Calculated properties

* 1T-tin diselenide, temperature: 300, carriers: holes, doping: 20: r²SCAN share of polar phonons in the pure crystal's scattering of holes at 300 K 83 %, rate at which polar phonons scatter holes in the pure crystal at 300 K 72.0 per ps, holes' deformation potential 2.5 eV, electronic permittivity, as AMSET was given it 9.2